First-principles data

| Formula | Symmetry | Functional | Calculated bandgap energy [eV] |
|---|---|---|---|
| SnGe3 | No. 44 | vdW-DF-cx | 0.00 |